First-principles data

| Crystal | Symmetry | System | Functional | Remark | Result |
|---|---|---|---|---|---|
| NiPrB4 | I4/mmm, tetragonal | - | r2SCAN meta-GGA | - | shear modulus 150 GPa; Young's modulus 356 GPa; Poisson ratio 0.18; density 6.28 g/cm³; hydrostatic bulk modulus 187 GPa; universal anisotropy index 0.09 |
| Pt6Y2B | P-3m1, trigonal | - | r2SCAN meta-GGA | - | absorption of a small sphere in water (400 to 700 nm) 10 μm²/μm³; absorption of a small sphere in water (700 to 1350 nm) 3.5 μm²/μm³ |
| Hf2NbC3 | P-3m1 | - | r2SCAN meta-GGA | - | shear modulus 208 GPa; Young's modulus 496 GPa |
| PdAg2Cl6 | Pnnm, orthorhombic | - | r2SCAN meta-GGA | - | electron density of states mass 8.2 m_e; effective density of conduction states at 300 K 5.9e+20 per cm³; distance to the next conduction band 0.00 eV; hole mass 2.7 m_e; hole density of states mass 7.9 m_e; effective density of valence states at 300 K 5.6e+20 per cm³ |
| Ir3Ca2As4 | Fmmm, orthorhombic | - | r2SCAN meta-GGA | - | quadrupole coupling size (As) 103 MHz; highest NQR line (As) 51.6 MHz |
| Ba5SnGe2 | I4/mcm | - | r2SCAN meta-GGA | - | absorption of a small sphere in water (400 to 700 nm) 18 μm²/μm³; absorption of a small sphere in water (700 to 1350 nm) 4.4 μm²/μm³ |
| ZnHgS2 | Pna21, orthorhombic | +2% biaxial strain in the (001) plane, other dimensions held | HSE06 hybrid DFT | - | computed smallest direct gap 1.627 eV; energy relative to the unstrained cell 8.371 meV/atom; mean in-plane stress, positive in tension 2.831 GPa |
| magnesium tellurite | Pnma, orthorhombic | - | r2SCAN meta-GGA | - | formation energy -1.85 eV per atom |
| BiPd9Nb2 | P4/mmm, tetragonal | Sc incorporated on the Nb sublattice, 1 in 4 | DFT (PBEsol) | - | substitution energy -2.30 eV |
| Zr3ScV4Ge4 | I4mm | - | r2SCAN+D3(BJ)-ATM | - | density of states within about 0.4 eV of the Fermi level 0.599 states/eV per atom |
| Pt3NiFe4 | C2/m, monoclinic | - | r2SCAN meta-GGA | - | site moments (Ni) 0.84 μB |
| hexagonal NiSb(10-10) on top of cubic SrN2O6(100) | - | - | r2SCAN+rVV10 with HSE06 band edges | this method failed a lab check: a barrier's change between two metals on one substrate | electron barrier 1.11 eV; hole barrier 4.67 eV |
| GaAl4N2As3 | R3m | - | DFT-LDA | - | computed band gap 0.00 eV |
| huntite-type SmGa3B4O12 | - | - | r2SCAN meta-GGA | - | density 5.09 g/cm³; energy above competing phases 7 meV/atom |
| BiSrLi | P4/nmm, tetragonal | - | SOGGA | - | lowest optical phonon at the zone centre (negative if imaginary) 54.84 cm⁻¹ |
| MgCd5Cl12 | C2/m | - | r2SCAN+rVV10 | - | nearest neighbours (Mg–Cl) 2.52 Å; nearest neighbours (Cd–Cl) 2.63 Å |
| Na4YNp3Se8 | R-3m | - | r2SCAN+rVV10 | - | volume 26.3 Å³ per atom |
| Y7LaO12 | C2/c, monoclinic | Y vacancy defect, site 4e at 0 0.72 0.25, in the growth that favours it most | r2SCAN with HSE06 band edges | further charges may be stable | formation energy with Fermi level at valence band top (charge -3) 10.61 eV |
| Ru2GaAs | P21 | (100) surface | r2SCAN meta-GGA | - | adsorption energy of whole CH4 in r2SCAN -0.25 eV |
| cubic NdZn(110) on top of cubic ZnRh2O4(110) | - | - | r2SCAN+rVV10 with HSE06 band edges | this method failed a lab check: a barrier's change between two metals on one substrate; 4f levels left out | electron barrier 1.34 eV; hole barrier 1.59 eV |
| SnBa6O2 | C2/m, monoclinic | - | r2SCAN+rVV10 | - | net spin moment (with spin-orbit coupling) 0.15 μB per formula unit |
| GdMn4Al8 | I4/mmm | (110) surface, ending in 2 Mn over 2 Al and, on the other side, ending in 2 Al over 2 Al and GdMn2 | r2SCAN meta-GGA | - | mean surface energy 1.76 J/m²; mean tensile surface stress averaged over directions 1.0 N/m |
| NbTl2Br4Cl2 | C2/m, monoclinic | - | r2SCAN+rVV10 | - | distance to the next valence band of its spin 1.62 eV |
| a-HfO2-Ta2O5 (molar ratio 85.1:14.9) | - | - | r2SCAN with HSE06's shift | a learned potential made the glass | computed Tauc gap 4.899 eV; refractive index at 633 nm 2.144 |